* Ti6Ru5Cu4 (space group I4/mmm): r2SCAN meta-GGA mean atomic volume 14 Å3/atom